r²SCAN predicts that NdScSi [I4/mmm] has an electron count per formula unit in the interstitial region of 0.09.